DFT results

* orthorhombic Pd3Te2 (Cmcm, No. 63): DFT (r2SCAN) Tc with μ* = 0.10 3.9 K, Tc with μ* = 0.16 2.1 K
* ScPd6Sb (P4/mmm): PBEsol+SOC Tc with μ* = 0.10 0.00 K, Tc with μ* = 0.16 0.00 K
* hexagonal La2NiPtP2 (P-6m2, No. 187): DFT (r2SCAN) Tc with μ* = 0.10 0.00 K, Tc with μ* = 0.16 0.00 K